{"compound": "TaCr2N", "space_group": "No. 65", "method": "HSE06 hybrid DFT", "lowest optical phonon frequency at Γ (imaginary shown as negative) [cm⁻¹]": 130.6}
{"compound": "RbInO2", "space_group": "No. 160", "method": "PET-OMAD-S+D3(BJ) (machine-learned potential)", "lowest optical phonon frequency at Γ (imaginary shown as negative) [cm⁻¹]": 78.40, "average lattice thermal conductivity at room temperature [W/mK]": 9.106, "lattice thermal conductivity perpendicular to the c axis at room temperature [W/mK]": 10.98, "c-axis lattice thermal conductivity at room temperature [W/mK]": 5.362, "average lattice thermal conductivity of the isotopically pure crystal at room temperature [W/mK]": 9.185}